Crystal  Symmetry  Case  Functional  Result
MgTeSe (Se content 62.2%)  F-43m, no. 216  random alloy  r2SCAN+rVV10  mean nearest neighbour distances (Mg–Te) 2.76 Å; mean nearest neighbour distances (Mg–Se) 2.59 Å
GaP0.255As0.745  F-43m  random alloy  r²SCAN  mean nearest neighbour distances (Ga–P) 2.38 Å; mean nearest neighbour distances (Ga–As) 2.45 Å